crystal; symmetry; functional; result
NaBi3O4At2; Amm2; r2SCAN shifted to the HSE06 gap; "refractive index at long wavelengths 2.54; electronic permittivity 6.45; refractive index at 589 nm 2.80; birefringence at long wavelengths 0.184; birefringence at 589 nm 0.311; onset of direct absorption at 1 per μm 2.35 eV"
MnPdRh₂S₈; P2/m, #10; DFT (r2SCAN); formation energy -0.44 eV per atom